Computed values

With r²SCAN+rVV10, we obtain for Zn2(AsO4)(OH) [P-1] a density of 4.68 g/cm³, an energy above competing phases of -14 meV/atom and a cohesive energy of 4.08 eV/atom. When it is measured, the density is 4.595 g/cm³ (paradamite, calculated from X-ray cell). Calculations on YIr₂BeB₂ [Cmmm] with DFT-r2SCAN yield a density of 11.63 g/cm³, a cohesive energy of 6.32 eV/atom and a states at Fermi level of 0.37 per eV per atom. Calculations on BaSrNb₂O₆ [Fm3̄m] ((001) plane strained biaxially by +0.5%) with DFT (LDA) yield a density of 6.457 g/cm³, a mean distance to the nearest neighbour of 2.176 Å, a shortest distance from Nb to its first shell of neighbours of 2.002 Å, a longest distance from Nb to its first shell of neighbours of 2.017 Å and a strain normal to the (001) plane of -0.268 %. With r²SCAN+rVV10, we obtain for Li2Ce4N4Se3 [R3m] a density of 6.16 g/cm³, an energy above competing phases of 31 meV/atom and a cohesive energy of 5.47 eV/atom. Calculations on NbSeBr [Imm2] with r²SCAN+rVV10 yield a density of 5.88 g/cm³ and a cohesive energy of 4.75 eV/atom. Calculations on Ag₂YScO₄ [Pnnm] with DFT-PBE yield a density of 5.56 g/cm³, an energy above competing phases of 19 meV/atom and a cohesive energy of 5.49 eV/atom. With r²SCAN+rVV10, we obtain for AgAuSe [Pbcm] a density of 9.28 g/cm³, an energy above competing phases of 79 meV/atom and a cohesive energy of 3.26 eV/atom. With DFT-r2SCAN, we obtain for osmium dioxide [Pbcn] a density of 11.90 g/cm³, an energy above competing phases of 34 meV/atom, a cohesive energy of 5.61 eV/atom and a states at Fermi level of 0.37 per eV per atom. Experiment gives OsO2 (P42/mnm) a cohesive energy of 5.47 eV per atom (heats of formation). Experiment gives OsO2 (tetragonal, P42/mnm) a density of 11.4 g/cm³ (298 K). With DFT-r2SCAN, we obtain for ordered Sc₀.₇₅In₀.₂₅N [Pm3̄m] a density of 5.41 g/cm³, an energy above competing phases of 89 meV/atom and a cohesive energy of 5.77 eV/atom. With DFT-r2SCAN, we obtain for MgV₂B₅ [R3̄m] a density of 4.22 g/cm³, an energy above competing phases of 32 meV/atom, a cohesive energy of 5.85 eV/atom and a states at Fermi level of 0.36 per eV per atom. With DFT-r2SCAN, we obtain for UMn₃B₂ [P6/mmm] a density of 9.96 g/cm³, an energy above competing phases of 46 meV/atom, a cohesive energy of 4.89 eV/atom and a states at Fermi level of 0.58 per eV per atom. With DFT-r2SCAN, we obtain for ordered Cs₁.₅K₀.₅Te [Cmcm] a density of 3.48 g/cm³, an energy above competing phases of 78 meV/atom and a cohesive energy of 2.42 eV/atom. With DFT-r2SCAN, we obtain for Zr₄AlAs [P4/mcc] a density of 6.36 g/cm³, a cohesive energy of 5.58 eV/atom and a states at Fermi level of 0.528 per eV per atom. Calculations on PdVF₇ [P1̄] with r²SCAN+U yield a density of 4.13 g/cm³ and an energy above competing phases of 60 meV/atom. Calculations on VCrRh₆ [Fm3̄m] with DFT-r2SCAN yield a density of 11.08 g/cm³, an energy above competing phases of 13 meV/atom and a cohesive energy of 5.38 eV/atom. Calculations on K₂HfZr₃O₉ [R3m] with DFT-r2SCAN yield a density of 4.91 g/cm³, an energy above competing phases of 46 meV/atom and a cohesive energy of 6.70 eV/atom. Calculations on Ca₃Ni₅Ga [P1̄] with DFT-r2SCAN yield a density of 5.69 g/cm³, an energy above competing phases of 14 meV/atom, a cohesive energy of 3.82 eV/atom and a states at Fermi level of 0.40 per eV per atom. With DFT-r2SCAN, we obtain for Li₄SeO₅ [I4/m] a density of 3.67 g/cm³ and a cohesive energy of 3.96 eV/atom. Calculations on α-Cs2CdI4 [P21/m] with r²SCAN+rVV10 yield a density of 4.43 g/cm³, an energy above competing phases of -5 meV/atom and a cohesive energy of 2.59 eV/atom. Calculations on LaRh [Cmcm] with DFT-r2SCAN yield a density of 8.50 g/cm³, an energy above competing phases of 43 meV/atom, a cohesive energy of 5.45 eV/atom and a states at Fermi level of 0.34 per eV per atom. Calculations on MgAl₂ [I4₁/amd] with DFT-r2SCAN yield a density of 2.43 g/cm³, an energy above competing phases of 35 meV/atom, a cohesive energy of 2.94 eV/atom and a states at Fermi level of 0.39 per eV per atom. Calculations on LaNi3CuZn [P2/m] with DFT-r2SCAN yield a density of 8.32 g/cm³, an energy above competing phases of 4 meV/atom, a cohesive energy of 4.16 eV/atom and a states at Fermi level of 0.33 per eV per atom. With DFT-r2SCAN, we obtain for Sc₃Mn₂Si₃ [Cmcm] a density of 4.04 g/cm³, an energy above competing phases of 2 meV/atom, a cohesive energy of 4.79 eV/atom and a states at Fermi level of 0.61 per eV per atom. Calculations on K₃AgTe₂ [R3̄c] with DFT-r2SCAN yield a density of 3.15 g/cm³, an energy above competing phases of 25 meV/atom and a cohesive energy of 2.63 eV/atom. Calculations on KTaS₃ [Pm3̄m] with DFT-r2SCAN yield a density of 4.628 g/cm³, a mean distance to the nearest neighbour of 2.621 Å, a lattice constant a of 4.841 Å and a mean distance from the S site to its 2 nearest neighbours of 2.421 Å. With r²SCAN+rVV10, we obtain for HfGeTe₃ [R3̄] a density of 6.91 g/cm³, an energy above competing phases of 138 meV/atom and a cohesive energy of 4.13 eV/atom. With r²SCAN+U, we obtain for Ag₂Mn₃O₈ [R3̄m] a density of 5.69 g/cm³, an energy above competing phases of 42 meV/atom and a states at Fermi level of 0.20 per eV per atom. With DFT-r2SCAN, we obtain for Ir₅Zn₂B₂As [P4/mbm] a density of 15.37 g/cm³, a cohesive energy of 5.57 eV/atom and a states at Fermi level of 0.252 per eV per atom. Calculations on RbOsCl6 [P4/nmm] with r²SCAN+rVV10 yield a density of 3.54 g/cm³, an energy above competing phases of 26 meV/atom and a cohesive energy of 3.31 eV/atom. Calculations on Li₂ZnAl [F4̄3m] with r²SCAN+rVV10 yield a density of 3.02 g/cm³, an energy above competing phases of -10 meV/atom, a cohesive energy of 2.39 eV/atom and a states at Fermi level of 0.23 per eV per atom. Calculations on K₄AgSnBi₂ [Pma2] with r²SCAN+rVV10 yield a density of 4.54 g/cm³, an energy above competing phases of 58 meV/atom, a cohesive energy of 2.30 eV/atom and a states at Fermi level of 0.13 per eV per atom. Calculations on Ti₆TlSb [Pm3̄] with DFT-r2SCAN yield a density of 6.97 g/cm³, an energy above competing phases of 0 meV/atom, a cohesive energy of 4.34 eV/atom and a states at Fermi level of 0.75 per eV per atom.